Computed values

Compound, Symmetry, System, Theory, Remark, Result
wurtzite CdS, P63mc, Y on Cd's site, r²SCAN+rVV10 with HSE06 band edges, further charges may be stable, trap level Et − Ev (+1/0) 2.20 eV; trap depth Ec − Et (+1/0) 0.03 eV
BaAl(BO3)F2, P-62c, "(10-12) surface, terminated by F (out of OF) over O (out of OF) and F", DFT-r2SCAN, -, surface energy per unit area 0.74 J/m^2
EuOBr, P4/nmm, -, r²SCAN+rVV10, -, reflectivity at 450 nm 12 %; reflectivity at 550 nm 12 %; reflectivity at 633 nm 12 %; reflectivity at 650 nm 11 %
Rb3K3CoF8, R-3m, -, r²SCAN+U, -, site-resolved magnetic moment (Co) 2.67 μ_B
ScWB2, P2/c, -, DFT-r2SCAN, -, N(EF) with SOC 0.30 per eV per atom; atomization energy per atom with SOC 6.56 eV/atom
Sr2IrH5, I4mm, -, mBJ, -, hole conductivity effective mass (directional harmonic mean) 1.269 m₀
SrSn2F6, C2/c, -, DFT-r2SCAN, elastically unstable, elastic constant C46 -7.4 GPa
Sc5GeS4, I4/m, (001) surface, DFT-r2SCAN, -, r2SCAN-calculated energy of nondissociative adsorption of NH3 -0.93 eV
ZnGa2O4(100) on top of Sr2In2O5(100), -, -, r²SCAN+rVV10, -, shortest interatomic distance across the interface 1.93 Å; interface dipole 2.51 eV
Na2GeTeO6, P-31c, holes, r²SCAN + spin-orbit coupling, "The holes are so heavy that they may hop rather than move in bands, which the calculation assumes", 300 K Seebeck coefficient when doped to 1e+18 carriers per cubic centimeter 876 uV/K; 300 K Seebeck coefficient when doped to 1e+19 carriers per cubic centimeter 678 uV/K; 300 K Seebeck coefficient when doped to 1e+20 carriers per cubic centimeter 480 uV/K; 300 K Seebeck coefficient when doped to 1e+21 carriers per cubic centimeter 281 uV/K
C14H12N2O3, Cc, -, r²SCAN+rVV10, -, effective mass of holes at 2° to the ab-plane normal 1.4 m₀; effective mass of holes at 2° to the a-axis 46 m₀
Zr6SnN, R-3, -, DFT-r2SCAN, -, Zr–N nearest-neighbor distance 2.25 Å; Zr–Sn nearest-neighbor distance 3.12 Å
ZrFe3B2, P6/mmm, -, DFT-r2SCAN, -, Fe–B nearest-neighbor distance 2.12 Å; Zr–B nearest-neighbor distance 2.79 Å
SrLa2O4, Cmcm, -, DFT-r2SCAN, -, number of electrons in occupied 5d states per La atom 1.2; normalized first moment of the occupied La 5d projected density of states about the VBM -1.77 eV; number of electrons in occupied 4f states per La atom 0.2; normalized first moment of the occupied La 4f projected density of states about the VBM -0.92 eV; number of electrons in occupied 2p states per O atom 4.9; normalized first moment of the occupied O 2p projected density of states about the VBM -1.25 eV
post-perovskite CaIrO3, -, -, DFT-r2SCAN, -, direction-averaged coefficient of linear thermal expansion (CLTE) at room temperature 8.0 10⁻⁶/K; average linear thermal expansion coefficient between 300 and 1000 K 9.4 10⁻⁶/K; full-QHA average linear expansion coefficient α at room temperature 8.3 10⁻⁶/K; Grüneisen parameter γ at room temperature 1.44; isochoric temperature derivative of pressure at room temperature 4.1 MPa/K; zero-point lattice expansion ΔV/V 0.73 % of volume
La3Co2Al3, C2/m, -, DFT-r2SCAN, -, colour parameter L* 78; CIE a* 3; b* -1; C* value in CIELAB color space 3
La2CuZn3, Pmm2, -, DFT-r2SCAN, -, 5d-projected local density of states at the Fermi level per eV per lanthanum atom 1.22; 4f-projected local density of states at the Fermi level per eV per lanthanum atom 0.14; 3d-projected local density of states at the Fermi level per eV per copper atom 0.069; 3d-projected local density of states at the Fermi level per eV per zinc atom 0.010
a-Ca2Nb2O7 on Si, -, -, r²SCAN with hybrid band edges, a learned potential made the glass; this method failed its lab check, Ec(insulator) - Ec(semiconductor) 1.022 eV; Ev(semiconductor) - Ev(insulator) 3.863 eV
NaCaHCl2, P4/nmm, -, r²SCAN + spin-orbit coupling, -, SOC-corrected r2SCAN band gap 4.53 eV
AgGaSnSe4, I-4, -, r²SCAN+rVV10, -, tin electric field gradient (Vzz) -2.11 ×10²¹ V/m²; tin electric field gradient (EFG) asymmetry parameter 0.00; selenium electric field gradient (Vzz) -25.5 ×10²¹ V/m²; selenium electric field gradient (EFG) asymmetry parameter 0.88
MgHfNiIr, F-43m, -, DFT-r2SCAN, -, interband ε2 at 3 eV 9.1; interband ε2 at 5 eV 13
Ti3TaRh2, P4/mmm, -, DFT-r2SCAN, -, colour parameter L* 76; CIE a* 2; b* 2; C* value in CIELAB color space 3
Sn3S2Te4, P3m1, "+4.5% uniaxial strain along [11-20], other dimensions held", r²SCAN+D3(BJ), -, electronic density of states near the Fermi level (within about 0.2 eV) 0.186 states/eV per atom; uniaxial stress (tension positive) 2.983 GPa
La2O3, P-3m1, "Ge migration by the interstitial mechanism, hexagonal, charge 0", DFT-HSE06, "The lowest form's or the saddle's largest moves, in the smaller cell and then in HSE06, add up to over 0.8 Å, so HSE06's value is less sure", barrier to migration along the (0 0 1) plane 0.85 eV